Calculated properties

Calculations on LaZnPO in P4/nmm (temperature: 300, grain: 20, mass of: O, mass: 8.0) with Boltzmann equation in r2SCAN, with O's mass set to 8 yield an off-diagonal share of the phonon thermal conductivity at room temperature from r2SCAN Boltzmann transport with one atomic species assigned a different mass of 1 %, a r2SCAN BTE 4ph share of heat-carrying phonon scattering at room temperature with mass substitution on one element of 8 %, a mean free path Λ_50 at which the normalized cumulative κ_lat reaches 0.5 (r²SCAN BTE, one element's mass modified, T = 300 K) of 26.0 nm and a mean phonon thermal conductivity κ_ph for 20 nm grains at room temperature from the Boltzmann transport equation with r2SCAN force constants and an altered mass for one atomic species of 4.00 W/(m·K).